DFT-r2SCAN run on Pt₂ZnGe₂ (No. 164) finished: unit cell volume = 83.94 Å³, number of formula units Z = 1, volume per atom = 16.79 Å³
PET-MAD-S 1.6 (machine-learned potential) run on Hf₈Ir₂AgAu (No. 139) finished: unit cell volume = 469.8 Å³, number of atoms in the cell = 24
DFT-PBEsol run on CsFe(CN)₃ (No. 160) finished: unit cell volume (hexagonal axes, 24 atoms) = 361.9 Å³, volume per atom = 15.08 Å³
DFT-HSE06 run on ZrGe₂CuN (No. 123) finished: unit cell volume = 78.43 Å³, number of atoms in the cell = 5, volume per atom = 15.69 Å³
DFT-PBE run on Zr₂InC MAX phase finished: unit cell volume (8 atoms) = 148.2 Å³
DFT-PBEsol run on NbN (No. 225) finished: unit cell volume (Z = 4) = 83.90 Å³
MACE-MPA-0 (machine-learned potential) run on Ca₄AsP₇ (No. 8) finished: unit cell volume (24 atoms) = 501.0 Å³
DFT-PBEsol run on CoPtSi₂ (No. 31) finished: unit cell volume (8 atoms) = 105.4 Å³
DFT-r2SCAN run on Np₂O₂Se (No. 164) finished: unit cell volume (Z = 1) = 96.20 Å³
SOGGA run on InSb (No. 136) finished: unit cell volume = 290.3 Å³, number of atoms in the cell = 8, volume per atom = 36.28 Å³
PBE+U run on NaNiSi₃O₈ (No. 2) finished: unit cell volume = 350.0 Å³, number of atoms in the cell = 26
PBEsol+D3 run on K2PbSe2O8 (R-3m) finished: unit cell volume (hexagonal axes) = 586.4 Å³, number of atoms in the cell = 39
DFT-r2SCAN run on Tm₅Y₁₁O₂₄ (No. 1) finished: unit cell volume (Z = 1) = 585.2 Å³, volume per atom = 14.63 Å³
OFR2 run on Ti₂Ru₃PtAl₂ (No. 123) finished: unit cell volume = 111.6 Å³, number of formula units Z = 1
DFT-r2SCAN run on YMgPt₂Ge₂ (No. 164) finished: unit cell volume = 109.4 Å³, number of atoms in the cell = 6, volume per atom = 18.23 Å³
sX-LDA run on IrSi₂ (No. 225) finished: unit cell volume (Z = 4) = 176.3 Å³
DFT-r2SCAN run on FeSb₂ (No. 140) finished: unit cell volume (Z = 4) = 246.5 Å³, volume per atom = 20.54 Å³
HISS run on Rh₂Pd₂SbAs (No. 99) finished: unit cell volume = 97.31 Å³, number of atoms in the cell = 6
r2SCAN+rVV10 run on LaBi₅O₉ (No. 8) finished: unit cell volume = 495.9 Å³, number of atoms in the cell = 30, volume per atom = 16.53 Å³
DFT-PBEsol run on SnSi₇ (No. 12) finished: unit cell volume = 691.9 Å³, number of formula units Z = 4
DFT-PBE run on SbO (Pm-3m) finished: unit cell volume (Z = 3) = 105.5 Å³
DFT-PBE run on LaYTi₂O₆ (No. 123) finished: unit cell volume (Z = 1) = 120.5 Å³, volume per atom = 12.05 Å³
DFT-r2SCAN run on NiSi₂ (No. 139) finished: unit cell volume (6 atoms) = 75.48 Å³, volume per atom = 12.58 Å³
r2SCAN+rVV10 run on Ag₂HfI₆ (No. 43) finished: unit cell volume = 2604 Å³, number of atoms in the cell = 72